{"compound": "tetragonal iron aluminum germanide (FeAlGe)", "space_group": "P42/mmc", "system": "Cu_Fe, 1-in-8 replacement", "method": "r2SCAN meta-GGA", "DOS near EF (about ±0.4 eV) [states/eV per atom]": 0.525}
{"compound": "hexagonal Zr2N2Po", "space_group": "P63/mmc", "method": "HSE06 hybrid DFT", "average volume per atom [Å³ per atom]": 17}
{"compound": "hexagonal CuHo3GeS7", "space_group": "P63", "method": "r2SCAN meta-GGA", "average volume per atom [Å³ per atom]": 20}
{"compound": "rhombohedral Mg4Ni5Sn6 intermetallic", "space_group": "R3m", "method": "r2SCAN meta-GGA", "reflectance at a wavelength of 450 nm [%]": 46, "reflectance at a wavelength of 550 nm [%]": 51, "reflectance at a wavelength of 633 nm [%]": 52, "reflectance at a wavelength of 650 nm [%]": 53}
{"compound": "BaMgZnGa", "space_group": "R3m", "method": "r2SCAN meta-GGA", "ε1 at 633 nm": -6.9, "imaginary relative permittivity (2nk) at 633 nm": 15}
{"compound": "trigonal MnBaTeO6", "space_group": "P312", "method": "r²SCAN+U and HSE06", "max. longitudinal piezo coefficient e [C/m²]": 0.32, "longitudinal d_max [pC/N]": 3.4, "maximum piezoelectric strain constant in shear [pC/N]": 7.8, "hydrostatic charge coefficient dh (absolute value) [pC/N]": 0.0, "highest longitudinal piezoelectric coefficient g [mV m/N]": 31.5, "maximum thickness-mode electromechanical coupling coefficient k_t² [%]": 0.4}
{"compound": "trigonal Ca2IrZn6 intermetallic", "space_group": "P-3m1", "system": "(0001) face, film 6.0 angstroms in thickness", "method": "vdW-DF-C09", "vacuum work function [eV]": 3.6}
{"compound": "monoclinic strontium nickel scandium oxide (Sr3NiScO6)", "space_group": "C2/c", "method": "r²SCAN+U", "paramagnetic Curie–Weiss temperature [K]": 14}
{"compound": "PuSi3", "space_group": "Pm-3m", "method": "HSE06 hybrid DFT", "remark": "not the ground state; doubtful", "VRH Poisson's ratio": 0.263, "longitudinal acoustic velocity (polycrystalline average) [km/s]": 4.554, "isotropic aggregate VS [km/s]": 2.581, "Debye temperature ΘD from the average sound velocity [K]": 334.6}
{"compound": "hexagonal TiAuZn4 intermetallic", "space_group": "P6/mmm", "method": "r2SCAN meta-GGA", "principal EFG component Vzz at the Ti site [×10²¹ V/m²]": -3.84, "asymmetry parameter of the electric field gradient at Ti": 0.18, "Ti NQCC (absolute value) [MHz]": 22.9, "maximum titanium nuclear quadrupole resonance (NQR) frequency [MHz]": 4.89, "principal EFG component Vzz at the Zn site [×10²¹ V/m²]": 4.87, "asymmetry parameter of the electric field gradient at Zn": 0.05}
{"compound": "monoclinic CoZnGe2O6", "space_group": "P21/c", "method": "r²SCAN+U", "net magnetic moment μ [μB per atom]": 0.0}
{"compound": "triclinic Mn3Sb4N4H10O2S8", "space_group": "P-1", "method": "r²SCAN+rVV10", "shear elastic modulus [GPa]": 15.2, "Young modulus [GPa]": 39.1, "Poisson's coefficient ν": 0.29, "theoretical density [g/cm3]": 3.65, "bulk modulus B [GPa]": 29.0, "universal anisotropy": 1.4}
{"compound": "Fr2AmF8", "space_group": "I4/mmm", "method": "r2SCAN meta-GGA", "saturation magnetization [T]": 0.12}
{"compound": "Lu2O3", "space_group": "Ia-3", "system": "Ce on Lu's site, site 8a at 0 0 0", "method": "r²SCAN with HSE06 band edges", "zero-phonon line (ZPL) for hole capture at q = 0 [eV]": 3.31, "relaxation energy for hole capture in charge state 0 [eV]": 1.00, "mean energy of the phonons coupled to hole capture by a centre of charge 0 [meV]": 61, "lower-bound estimate of the Huang–Rhys parameter S for hole trapping in charge state 0": 16.4, "classical activation energy for non-radiative capture of a hole by the defect with charge 0 [eV]": 1.32, "free-to-bound emission peak (radiative hole capture, initial q = 0) [eV]": 2.30}
{"compound": "tetragonal barium gadolinium antimonide (BaGdSb)", "space_group": "I4/mmm", "method": "r2SCAN meta-GGA", "net magnetic moment μ [μB per atom]": 2.8}
{"compound": "orthorhombic Ba6Ag2Al intermetallic", "space_group": "Fmmm", "method": "r²SCAN+rVV10", "d ln μ/d ln V of the magnetic moment μ": 0.89, "bulk modulus B [GPa]": 15.8}
{"compound": "cubic ScPt2In intermetallic", "space_group": "Fm-3m", "method": "r2SCAN meta-GGA", "ε1 at 633 nm": -8.6, "imaginary relative permittivity (2nk) at 633 nm": 5.2}
{"compound": "tetragonal Mg2NbCu3 intermetallic", "space_group": "P4/mmm", "method": "AM05", "average volume per atom [Å³ per atom]": 15}
{"compound": "rhombohedral magnesium zirconium carbide (Mg2Zr2C)", "space_group": "R-3m", "method": "r2SCAN meta-GGA", "ħω_p [eV]": 3.29, "RMS Fermi velocity [×10⁵ m/s]": 4.47, "ρ0λ product [×10⁻¹⁶ Ω m²]": 22.5, "smallest intraband plasma frequency [eV]": 2.55, "maximum plasma frequency [eV]": 3.60, "best-axis ρλ [×10⁻¹⁶ Ω m²]": 18.7}
{"compound": "tetragonal europium bismuth hydride (Eu2BiH)", "space_group": "P4/nmm", "method": "r²SCAN+rVV10", "average volume per atom [Å³ per atom]": 25}
{"compound": "tetragonal Ru2V2Ti2TaZr", "space_group": "P-4m2", "method": "DFT-LDA", "net magnetic moment μ [μB per atom]": 0.0}
{"compound": "CuCNSe", "space_group": "Cmc21", "method": "PET-OMAD-S (machine-learned potential)", "average volume per atom [Å³ per atom]": 19}
{"compound": "monoclinic RuO5S", "space_group": "C2/c", "method": "r2SCAN meta-GGA", "average Bader charge of Ru [e]": 1.98, "average Bader charge of S [e]": 4.09, "average Bader charge of O [e]": -1.21}
{"compound": "triclinic C12H8F3N3O", "space_group": "P-1", "method": "r²SCAN+rVV10", "principal EFG component Vzz at the O site [×10²¹ V/m²]": -15.7, "asymmetry parameter of the electric field gradient at O": 0.12, "O NQCC (absolute value) [MHz]": 9.72, "maximum oxygen nuclear quadrupole resonance (NQR) frequency [MHz]": 2.91}
{"compound": "cubic Fe7Co intermetallic", "space_group": "Im-3m", "method": "r2SCAN meta-GGA", "average volume per atom [Å³ per atom]": 12}
{"compound": "tetragonal Zr2Zn2In intermetallic", "space_group": "P4/mbm", "method": "r2SCAN meta-GGA", "ħω_p [eV]": 2.66, "RMS Fermi velocity [×10⁵ m/s]": 3.44, "ρ0λ product [×10⁻¹⁶ Ω m²]": 25.4, "smallest intraband plasma frequency [eV]": 2.33, "maximum plasma frequency [eV]": 3.21, "best-axis ρλ [×10⁻¹⁶ Ω m²]": 17.2}
{"compound": "monoclinic BiCa4SbI2", "space_group": "P2/m", "method": "r²SCAN+rVV10 shifted to the HSE06 gap", "calculated absorption edge offset above Eg [eV]": 0.49, "lowest photon energy with direct absorption coefficient α_dir ≥ 10 μm⁻¹ [eV]": 2.41, "direct optical absorption coefficient α at λ = 589 nm [per μm]": 1.1, "ideal PCE at 0.5 μm absorber thickness (direct transitions only) [%]": 16.6}
{"compound": "2H-WSe2", "system": "W_i", "method": "HSE06 hybrid DFT", "ε(-1/-2) − Ev [eV]": 1.34, "Ec − ε(-1/-2) [eV]": 0.18}
{"compound": "orthorhombic barium iron scandium oxide (Ba2FeScO5)", "space_group": "Cmc21", "method": "r²SCAN+U", "average Bader charge of Ba [e]": 1.55, "average Bader charge of Fe [e]": 1.73, "average Bader charge of Sc [e]": 2.03, "average Bader charge of O [e]": -1.37}
{"compound": "rhombohedral BaMgC2O6", "space_group": "R-3", "method": "r2SCAN meta-GGA", "electron DOS mass mde [m_e]": 0.99, "Nc at room temperature [cm^-3]": 2.5e+19, "energy separation to the next conduction band [eV]": 0.06, "effective mass (holes) [m_e]": 2.6, "m*_DOS,h [m_e]": 4.2, "valence-band effective DOS at room temperature [cm^-3]": 2.2e+20}
{"compound": "Mg8RhIn5", "space_group": "I-4", "method": "r2SCAN meta-GGA", "principal EFG component Vzz at the Rh site [×10²¹ V/m²]": -1.02, "asymmetry parameter of the electric field gradient at Rh": 0.00}
{"compound": "ThZnAsN", "space_group": "R-3m", "method": "r2SCAN meta-GGA", "average volume per atom [Å³ per atom]": 19}